Formula	Space group	Method	Result
Cs4La6OsBr13	P-1	r2SCAN+rVV10	Os 5d PDOS per atom integrated over occupied states 6.7; VBM-referenced center of mass of the occupied Os 5d partial DOS -2.56 eV; Br 4p PDOS per atom integrated over occupied states 5.5; VBM-referenced center of mass of the occupied Br 4p partial DOS -5.34 eV
ordered Cs0.6Na0.4I	Immm	r2SCAN+rVV10	Cs 5p PDOS per atom integrated over occupied states 6.0; VBM-referenced center of mass of the occupied Cs 5p partial DOS -7.24 eV; I 5p PDOS per atom integrated over occupied states 5.7; VBM-referenced center of mass of the occupied I 5p partial DOS -0.76 eV